Simulation summary

## Cs6OBr4 [R-3c, no. 167]
r²SCAN+rVV10 results
bulk modulus: 14 GPa

## Ti2GeSi [Amm2, no. 38]
r2SCAN results
bulk modulus: 145 GPa

## intermetallic Ta4Nb5 [P-3m1, no. 164]
PBEsol results
bulk modulus: 196 GPa

## PtSiSb [Pbca, no. 61]
r2SCAN results
bulk modulus: 135 GPa

## intermetallic La3Pt2AgIn3 [P-62m, no. 189]
r2SCAN results
bulk modulus: 83 GPa

## SmCuSi (samarium copper silicide) [P63/mmc, no. 194]
r2SCAN results
bulk modulus: 98 GPa

## Mo4C2SiGe [P-6m2, no. 187]
PET-OMat-S (machine-learned potential) results
bulk modulus: 215 GPa

## intermetallic Y5ScZn4 [Pmmm, no. 47]
r2SCAN results
bulk modulus: 59 GPa

## Y3RhSi3 (yttrium rhodium silicide) [C2/m, no. 12]
r2SCAN results
bulk modulus: 104 GPa

## intermetallic Co2NiPt3 [Cmmm, no. 65]
r2SCAN results
bulk modulus: 228 GPa

## intermetallic MnRh4Zn5 [C2/m, no. 12]
r2SCAN results
bulk modulus: 171 GPa

## CuSc2(P2O7)2 [P21/c]
r2SCAN results
bulk modulus: 53 GPa